* trigonal Pd₂AuSn₂ (P3m1, trigonal): r²SCAN-L volume of the unit cell (5 atoms) 100.3 Å³, volume per atom 20.06 Å³
* tetragonal Ho₂Cr₂O₇ (I4₁/a, tetragonal): r²SCAN+U cell volume V (Z = 4) 485.8 Å³